[r2SCAN+U] NiCrO5P (C2/c): energy above hull = 0.0 meV/atom, density = 4.31 g/cm³
[DD-RSH-CAM] C8H14ClGaN6S2 (P-1), N vacancy, Wyck. 2i, x/a = 0.2, y/b = 0.93, z/c = 0.91 (remark: further charges may be stable): transition level above valence band (+1/0) = 1.16 eV, transition level below conduction band (+1/0) = 2.37 eV